Simulation summary

Task: estimate the r²SCAN result for rhombohedral PrCeN2 (space group R-3m).
Answer: net magnetisation (Pr-4f moments not included) 0.00 μB per formula unit